Calculated properties

r²SCAN run on TiY4Si2O9F6 (Cmcm, no. 63) finished: constant-volume heat capacity at 50 K = 51 J/(mol K), constant-volume heat capacity at 100 K = 165 J/(mol K), constant-volume heat capacity at 200 K = 328 J/(mol K), constant-volume heat capacity at 298 K = 411 J/(mol K), constant-volume heat capacity at 600 K = 502 J/(mol K), constant-volume heat capacity at 1000 K = 530 J/(mol K)
r²SCAN run on TiVRh2 (Amm2) finished: E above hull = 41 meV atom⁻¹, cohesive energy of the solid = 5.70 eV per atom, N(EF) = 0.52 per eV per atom, bare electronic specific heat coefficient γ = 4.92 mJ/(mol K²), calculated density = 8.94 g/cc
r²SCAN run on Cu4Ni3Ca2 (Fmmm, no. 69) finished: E above hull = 44 meV atom⁻¹, cohesive energy of the solid = 3.82 eV per atom, N(EF) = 0.45 per eV per atom, bare electronic specific heat coefficient γ = 9.54 mJ/(mol K²), calculated density = 6.44 g/cc
PBEsol+DMFT run on NbTiSr2O6 (I4/m, no. 87), +2% strain applied along the [110] axis finished: Sommerfeld coefficient = 7.96 mJ/(mol K²)
PBEsol+DMFT run on Al2Ni4ZrY (P-6m2, no. 187) finished: Sommerfeld coefficient = 14.896 mJ/(mol K²)
r²SCAN run on AuSn finished: (V_compound − V_elements)/V_elements = 2.07 %, ΔfH = -37.20 kJ/mol, energy with respect to the most stable combination of other phases = -12.40 kJ/mol, E = 65.200 GPa, K = 85.2 GPa, rigidity modulus = 23.8 GPa
r²SCAN run on Rh4Zr3Ca (R-3m, no. 166) finished: E above hull = 61 meV atom⁻¹, cohesive energy of the solid = 5.85 eV per atom, N(EF) = 0.65 per eV per atom, bare electronic specific heat coefficient γ = 12.24 mJ/(mol K²), calculated density = 8.24 g/cc
r²SCAN run on Al3Ir (Cmcm, no. 63) finished: E above hull = 69 meV atom⁻¹, cohesive energy of the solid = 5.15 eV per atom, N(EF) = 0.19 per eV per atom, bare electronic specific heat coefficient γ = 1.84 mJ/(mol K²), calculated density = 7.60 g/cc, formation energy with SOC = -0.660 eV per atom
r²SCAN run on CaPt4Bi (F-43m) finished: E above hull = 82 meV atom⁻¹, cohesive energy of the solid = 5.07 eV per atom, N(EF) = 0.79 per eV per atom, bare electronic specific heat coefficient γ = 11.16 mJ/(mol K²), calculated density = 15.16 g/cc, formation energy with SOC = -0.497 eV per atom
PBEsol+DMFT run on Co3Sc2Si (P6_3/mmc, no. 194), (10-10)-oriented surface, 4.3 Å thick film finished: Sommerfeld coefficient = 37.332 mJ/(mol K²)
r²SCAN run on GaY2As (Cmcm, no. 63) finished: E above hull = 15 meV atom⁻¹, cohesive energy of the solid = 4.76 eV per atom, N(EF) = 0.38 per eV per atom, bare electronic specific heat coefficient γ = 3.64 mJ/(mol K²), calculated density = 5.46 g/cc
PBEsol+DMFT run on Pt3RuZr2Si4 (P-4m2, no. 115), at a pressure of 5 GPa finished: Sommerfeld coefficient = 7.90 mJ/(mol K²)
PBEsol+DMFT run on Co2ZrAs2 (I4/mmm, no. 139), lattice parameters set to ZrCo2P2 values finished: Sommerfeld coefficient = 20.615 mJ/(mol K²)
r²SCAN run on LaO (Fm-3m, no. 225) finished: average linear thermal expansion coefficient at 300 K = 11.36 ppm/°C, Gruneisen gamma at 300 K = 2.056, molar heat capacity at constant pressure and 300 K = 46.88 J/(mol K), third-law entropy at 298.15 K = 59.74 J/(mol K)
r²SCAN+rVV10, quasi-harmonic to first order, at constant pressure, with the electrons' part, if any run on Li2C2 (Immm) finished: constant-pressure heat capacity Cp at 300 K computed with the r2SCAN functional = 77.2 J/(mol K); vs observed: heat capacity = 17 cal/(mol K)
r²SCAN run on Rh3LaB2 (P6/mmm, no. 191) finished: S_vib at 50 K = 18.0 J/(mol K), S_vib at 100 K = 57.6 J/(mol K), S_vib at 200 K = 124.8 J/(mol K), S_vib at 298 K = 174.0 J/(mol K), S_vib at 600 K = 271.2 J/(mol K), S_vib at 1000 K = 345.6 J/(mol K)
r²SCAN run on SrPd4Bi (F-43m) finished: E above hull = 107 meV atom⁻¹, cohesive energy of the solid = 3.80 eV per atom, N(EF) = 0.95 per eV per atom, bare electronic specific heat coefficient γ = 13.44 mJ/(mol K²), calculated density = 10.27 g/cc, formation energy with SOC = -0.370 eV per atom
first-order quasi-harmonic phonons in HSE06 (with r²SCAN's k-mesh correction) run on PON (I41/a) finished: mean linear thermal expansivity αV/3 at 300 K from HSE06 = 4.7 ppm/°C, HSE06 average coefficient of linear thermal expansion between 300 and 1000 K = 7.1 ppm/°C, Grüneisen γ (300 K, HSE06) = 0.19, (∂P/∂T)_V at 300 K (HSE06) = 0.26 MPa/K, KR (300 K, HSE06) = 18.7 GPa, Cp(300 K) from HSE06 = 41.1 J/(mol K); vs observed: PON (cristobalite-type, I-42d): bulk modulus = 80 GPa (298 K, rough Birch-Murnaghan fit to all P-V data, including above the 12-20 GPa transition, synchrotron X-ray diffraction compression)
PBEsol+DMFT run on IrCo2Al (P4/mmm), (110) surface, 7.4 Å film finished: Sommerfeld coefficient = 27.700 mJ/(mol K²)
r²SCAN run on Al2AuFe (P4/mmm, no. 123) finished: E above hull = 91 meV atom⁻¹, cohesive energy of the solid = 4.10 eV per atom, N(EF) = 0.40 per eV per atom, bare electronic specific heat coefficient γ = 3.76 mJ/(mol K²), calculated density = 8.96 g/cc, formation energy with SOC = -0.301 eV per atom
r²SCAN+rVV10 run on Sr11Bi10 (I4/mmm) finished: E above hull = 0.0 meV atom⁻¹, cohesive energy of the solid = 3.29 eV per atom, N(EF) = 0.23 per eV per atom, bare electronic specific heat coefficient γ = 11.3 mJ/(mol K²), calculated density = 6.72 g/cc, formation energy with SOC = -1.050 eV per atom
r²SCAN run on RhSr (Pnma, no. 62) finished: E above hull = 2 meV atom⁻¹, cohesive energy of the solid = 3.86 eV per atom, N(EF) = 0.46 per eV per atom, bare electronic specific heat coefficient γ = 2.14 mJ/(mol K²), calculated density = 5.77 g/cc
r²SCAN run on PtLi7O6 (R3, no. 146) finished: E above hull = 29 meV atom⁻¹, cohesive energy of the solid = 4.10 eV per atom, N(EF) = 0.34 per eV per atom, bare electronic specific heat coefficient γ = 11.3 mJ/(mol K²), calculated density = 4.51 g/cc, formation energy with SOC = -1.700 eV per atom
PBEsol+DMFT run on μ-phase Fe6Ta7 finished: Sommerfeld coefficient = 84.46 mJ/(mol K²)